Computed values

Within r2SCAN, SrLa2Ge6 (space group P6/mmm) is found to have a strontium electric field gradient (Vzz) of -0.25 ×10²¹ V/m², a Sr-site field-gradient asymmetry parameter of 0.00, a magnitude of e²qQ/h at the Sr site of 1.88 MHz, a highest nuclear quadrupole resonance frequency of strontium of 0.313 MHz, a lanthanum electric field gradient (Vzz) of -1.28 ×10²¹ V/m² and a La-site field-gradient asymmetry parameter of 0.00.